First-principles data

compound  symmetry  case  functional  maximum distance from Sb to its first-shell neighbors [Å]  strain along the (100) plane normal [%]
Nb8Co4SnSb3  Cm  -3.6% biaxial strain in the (100) plane  r2SCAN  2.965  4.544